Computed values

We ran r²SCAN on Sc4GeC2Bi (P-6m2, No. 187) (remark: metallic, and in good metals electrons carry most of the heat) and found that its Pugh ratio (K/G) is 1.61, its P-wave velocity VP is 5.74 km s⁻¹, its transverse sound velocity is 3.35 km s⁻¹, its Debye sound velocity vD is 3.72 km s⁻¹, its θ_Debye is 424 K and its κL,min is 1.0 W/m·K.

We ran HSE06 + spin-orbit coupling on electrons in the conduction band of CdO (cadmium oxide) (R3m, No. 160) and found that its 900 K Seebeck coefficient when doped to 1e+18 carriers per cubic centimeter is -410 μV/K, its 900 K Seebeck coefficient when doped to 1e+19 carriers per cubic centimeter is -223 μV/K and its 900 K Seebeck coefficient when doped to 1e+20 carriers per cubic centimeter is -83 μV/K.

When the (001) surface plane of Ca2MgO3 (calcium magnesium oxide) (Immm, No. 71) (film thickness 4.9 Å) is calculated with HSE06, the theoretical direct gap Eg,dir is 2.533 eV.

When CoPd2S4 (cobalt palladium sulfide) (Imma, No. 74) is calculated with r²SCAN, the plasma frequency ωp is 2.75 eV, the Fermi velocity vF (rms) is 3.21 ×10⁵ m/s, the product of resistivity and mean free path is 21.9 ×10⁻¹⁶ Ω m², the lowest plasma frequency ωp is 2.55 eV, the largest principal value of ωp is 2.95 eV and the ρλ product along the best axis is 20.0 ×10⁻¹⁶ Ω m².

When a neutral Y monovacancy in Y4C7 (yttrium carbide) (P2_1/c, No. 14) (Wyckoff 4e, x = 0.13, y = 0.2, z = 0.79, yttrium-rich growth conditions) is calculated with r²SCAN, the formation energy without structural relaxation is 7.27 eV and the change in net magnetic moment is 0.9 μB.

When CaPtZn2 intermetallic (Cmcm, No. 63) is calculated with r²SCAN, the perceptual lightness L* is 84, the a* coordinate in CIELAB color space is -2, the CIE 1976 b* coordinate is 8 and the CIE 1976 a,b chroma is 8.

When the (111) surface plane of CdAl4O7 (cadmium aluminum oxide) (C2/c, No. 15) (Cd termination above Al) is calculated with r²SCAN, the theoretical band gap energy at the crystal face is 2.79 eV.

We ran HSE06 + spin-orbit coupling on mobile holes (h⁺) in RbBe2BO3F2 (R-3c, No. 167) and found that its maximum power factor per unit relaxation time (PF/τ) at 300 K is 15 ×10¹⁰ W/(m K² s), its maximum power factor per unit relaxation time (PF/τ) at 600 K is 23 ×10¹⁰ W/(m K² s) and its maximum power factor per unit relaxation time (PF/τ) at 900 K is 26 ×10¹⁰ W/(m K² s).

When Ba2LaNbO6 (barium lanthanum niobium oxide) (I4/m, No. 87) is calculated with r2SCAN shifted to the HSE06 gap, the optical absorption edge at 1 μm⁻¹ (direct transitions only) is 4.85 eV, the theoretical onset–gap separation (E_onset − E_gap) is 0.28 eV, the optical absorption edge at 10 μm⁻¹ (direct transitions only) is 5.38 eV, the direct optical absorption coefficient α at λ = 589 nm is 0.00 per μm and the ideal solar cell efficiency η (thickness L = 0.5 μm, direct absorption) is 0.0 %.

We ran r²SCAN on a Ni dopant on a Zn site in In2ZnS2Se2 (P1, No. 1) (sublattice concentration 1/5) and found that its lattice parameter a is 5.601 Å, its unit-cell edge length b is 5.611 Å, its c-axis lattice parameter is 6.945 Å, its avg. dopant–NN distance (4 neighbors) is 2.351 Å and its relative change in mean atomic volume is -0.560 %.

When SrPt2Al2 (I4/mmm) is calculated with r²SCAN (remark: metallic, and in good metals electrons carry most of the heat), the Pugh ratio (K/G) is 2.81, the P-wave velocity VP is 4.00 km s⁻¹, the transverse sound velocity is 1.97 km s⁻¹, the Debye sound velocity vD is 2.21 km s⁻¹, the θ_Debye is 243 K and the κL,min is 0.60 W/m·K.

We ran r²SCAN on Mo5CrSi2 (P-4m2) and found that its principal EFG component Vzz at the Cr site is -0.18 ×10²¹ V/m², its asymmetry parameter of the electric field gradient at Cr is 0.00, its absolute value of eQV_zz/h at the chromium nucleus is 0.644 MHz, its highest pure quadrupole resonance frequency of chromium is 0.322 MHz, its principal EFG component Vzz at the Si site is 0.82 ×10²¹ V/m² and its asymmetry parameter of the electric field gradient at Si is 0.72.